monoclinic NbS<sub>2</sub>Br<sub>2</sub> (space group C2/m, No. 12); HSE06; computed E<sub>gap</sub>: 2.34 eV
Ca4La4IrRu (space group I4/mmm), +1% biaxial strain in the (001) plane, other dimensions held; PBEsol; computed E<sub>gap</sub>: 0.00 eV
orthorhombic FrRb<sub>4</sub>Br<sub>5</sub> (space group Immm, No. 71); r2SCAN+rVV10; computed E<sub>gap</sub>: 4.59 eV
tetragonal ZrPd<sub>2</sub>Ag (space group P4/mmm, No. 123); vdW-DF-cx; computed E<sub>gap</sub>: 0.00 eV
monoclinic BaPt<sub>4</sub>As<sub>6</sub> (space group C2/c, No. 15); HSE06; computed E<sub>gap</sub>: 0.57 eV
orthorhombic Ba<sub>2</sub>In<sub>2</sub>Se<sub>5</sub> (space group Pbca, No. 61), on the r2SCAN+rVV10 structure; HSE06 with spin-orbit coupling; computed E<sub>gap</sub>: 2.27 eV
orthorhombic Sb<sub>4</sub>N<sub>6</sub>O (space group Pnnm, No. 58); HSE06; computed E<sub>gap</sub>: 2.43 eV
tetragonal CdZn<sub>2</sub>HgSe<sub>4</sub> (space group I-4, No. 82); HSE06; computed E<sub>gap</sub>: 1.38 eV
Sc2Ga2Al3 (space group C2/m); r2SCAN; computed E<sub>gap</sub>: 0.00 eV
orthorhombic In<sub>5</sub>AlAs<sub>4</sub>Sb<sub>2</sub> (space group Pmm2, No. 25); LAK; computed E<sub>gap</sub>: 0.47 eV
tetragonal Ca<sub>12</sub>Si<sub>3</sub>O<sub>16</sub>(OH)<sub>4</sub> (space group P-4, No. 81); HSE06; computed E<sub>gap</sub>: 5.75 eV
monoclinic C<sub>20</sub>H<sub>28</sub>Na<sub>2</sub>O<sub>26</sub>Zn (space group C2/m, No. 12); HSE06; computed E<sub>gap</sub>: 3.56 eV